First-principles data

At the r2SCAN+rVV10 level, P63/mmc Zr(0001) on P63/mmc Li3As(10-10), fit 3 shows a minimum interfacial distance of 2.86 Å and an interface dipole potential of 2.46 eV.

At the r2SCAN+rVV10 level, BeF2(10-11) (P3_121)/CdTe(110) (F-43m) shows a minimum interfacial distance of 2.25 Å.

At the r2SCAN+rVV10 level, TaO2(100) (P4_2/mnm)/IrF3(0001) (R-3c) shows a minimum interfacial distance of 2.02 Å and an interface dipole potential of -1.81 eV.

According to r2SCAN+rVV10, Cs(110) (Im-3m)/As2Se3(010) (P2_1/c) has a minimum interfacial distance of 3.25 Å and an interface dipole potential of -2.44 eV.

According to r2SCAN+rVV10, P63/mcm Y5Ge3(10-10) on F-43m BN(110) has a minimum interfacial distance of 2.26 Å and an interface dipole potential of -1.30 eV.

According to r2SCAN+rVV10, SiO2(10-10) (P3_221)/CaF2(110) (Fm-3m) has a minimum interfacial distance of 1.62 Å.

According to r2SCAN+rVV10, V(100) (Im-3m)/ZnAl2O4(100) (Fd-3m), coincidence cell 2 has a minimum interfacial distance of 1.89 Å and an interface dipole potential of 0.000104 eV.

According to r2SCAN+rVV10, Nb4AlC3(0001) (P6_3/mmc)/SrN6(011) (Fddd) has a minimum interfacial distance of 2.03 Å and an interface dipole potential of 0.58 eV.

According to r2SCAN+rVV10, BaMoO3(111) (Pm-3m)/SrCO3(100) (Pnma) has a minimum interfacial distance of 2.23 Å and an interface dipole potential of 1.74 eV.

At the r2SCAN+rVV10 level, Ta(111) (Im-3m)/Mg4Ta2O9(0001) (P-3c1) shows a minimum interfacial distance of 2.12 Å and an interface dipole potential of 2.06 eV.

At the r2SCAN+rVV10 level, LaRh(111) (Cmcm)/InAs(110) (F-43m) shows a minimum interfacial distance of 2.55 Å and an interface dipole potential of -1.04 eV.

At the r2SCAN+rVV10 level, P21/c MoO2(10-1) on P-3m1 BaMg2P2(0001) shows a minimum interfacial distance of 2.00 Å and an interface dipole potential of 0.76 eV.

According to r2SCAN+rVV10, Ni3Ge(100) (Pm-3m)/Bi2O3(10-1) (P2_1/c) has a minimum interfacial distance of 1.87 Å and an interface dipole potential of 1.64 eV.

At the r2SCAN+rVV10 level, Ag(100) (Fm-3m)/SrS2(112) (I4/mcm) shows a minimum interfacial distance of 2.50 Å and an interface dipole potential of 1.07 eV.

At the r2SCAN+rVV10 level, TaSi2(0001) (P6_422)/Ag2BaSnSe4(010) (I222) shows a minimum interfacial distance of 2.46 Å and an interface dipole potential of -0.505 eV.

At the r2SCAN+rVV10 level, Pm-3m FeCo(110) on R-3m NaHF2(01-12) shows a minimum interfacial distance of 2.29 Å and an interface dipole potential of 1.82 eV.

At the r2SCAN+rVV10 level, V3Sb(110) (Pm-3n)/LaSF(001) (P4/nmm) shows a minimum interfacial distance of 2.23 Å and an interface dipole potential of -0.734 eV.

According to r2SCAN+rVV10, Ca4Al6O13(100) (I-43m)/Zn2SnO4(001) (Imma) [spinel (100)] has a minimum interfacial distance of 1.84 Å.

According to r2SCAN+rVV10, V2AlC(0001) (P6_3/mmc)/ZnS(111)B (F-43m), coincidence cell 2 has a minimum interfacial distance of 2.29 Å and an interface dipole potential of -0.382 eV.

At the r2SCAN+rVV10 level, P63/mmc RhTe(10-11) on Fmmm Cs2P3(001) shows a minimum interfacial distance of 3.67 Å and an interface dipole potential of 3.30 eV.

According to r2SCAN+rVV10, Nb(110) (Im-3m)/YInO3(11-20) (P6_3cm) has a minimum interfacial distance of 2.01 Å and an interface dipole potential of 1.26 eV.

According to r2SCAN+rVV10, B13C2(01-12) (R-3m)/AlGaN2(100) (Pmc2_1) [wurtzite (11-20)] has a minimum interfacial distance of 1.51 Å and an interface dipole potential of 0.54 eV.

According to r2SCAN+rVV10, Nb5Se4(100) (I4/m)/LaYO3(100) (Pnma) has a minimum interfacial distance of 1.92 Å and an interface dipole potential of 1.03 eV.

At the r2SCAN+rVV10 level, NbN(100) (Fm-3m)/BaS(100) (Fm-3m) shows a minimum interfacial distance of 2.90 Å and an interface dipole potential of 0.910 eV.

At the r2SCAN+rVV10 level, C(0001) (P6_3/mmc)/CdTe(110) (F-43m) shows a minimum interfacial distance of 3.63 Å and an interface dipole potential of -0.20 eV.

At the r2SCAN+rVV10 level, TaN(100) (Fm-3m)/Ag2BaSnS4(001) (I222) shows a minimum interfacial distance of 2.55 Å and an interface dipole potential of -0.97 eV.